Formula	Space group	Method	Result
AgHg2InSe4	I-42m	LDA	volume of the conventional unit cell 434.2 Å³; number of atoms in the cell 16
monoclinic BeCdTe3Zn	Cc	HSE06	cell volume (Z = 4) 680.4 Å³
AgCuAl6	Fm-3m	HSE03	unit cell volume (Z = 4) 512.8 Å³
orthorhombic Ge3Si5	Cmm2	Tersoff (force field)	cell volume V (16 atoms) 335.3 Å³; volume per atom 20.96 Å³
2H-CSi	-	MACE-MPA-0 (machine-learned potential)	unit-cell volume (Z = 2) 42.48 Å³
tetragonal Ge4Se5Sn	I4/mmm	PET-OMat-S (machine-learned potential)	unit cell volume (20 atoms) 481.4 Å³; volume per atom 24.07 Å³
rhombohedral Cl6SrU	R-3	r2SCAN+U	conventional cell volume (hexagonal axes) 763.0 Å³; number of formula units Z 3
orthorhombic KP3Sn3	Pnma	PBE	volume of the conventional unit cell (28 atoms) 824.8 Å³
Na2Sn2Se5	Pbca	r2SCAN	unit-cell volume 2082 Å³; number of formula units Z 8
orthorhombic Pt3Sc2Ti	Immm	SOGGA11	unit cell volume (12 atoms) 216.1 Å³; volume per atom 18.01 Å³
Mn5Si3C	P63/mcm	r2SCAN	conventional cell volume (18 atoms) 203.9 Å³; volume per atom 11.33 Å³
rhombohedral C3Ga2Zr5	R-3m	r2SCAN	unit cell volume (hexagonal axes, Z = 3) 487.2 Å³
tetragonal AuZr7	P4/mmm	PBEsol	volume of the conventional unit cell 168.1 Å³; number of atoms in the cell 8; volume per atom 21.02 Å³
Fr2CuAgTiSe4	C222	PET-MAD-S 1.6+D3(BJ) (machine-learned potential)	volume of the conventional unit cell (18 atoms) 535.0 Å³
triclinic MoNb2O8	P1	HSE06	conventional cell volume (Z = 1) 153.7 Å³; volume per atom 13.97 Å³
hexagonal AuN2Ti3	P63/mmc	MACE-MPA-0 (machine-learned potential)	volume of the unit cell 147.4 Å³; number of atoms in the cell 12; volume per atom 12.28 Å³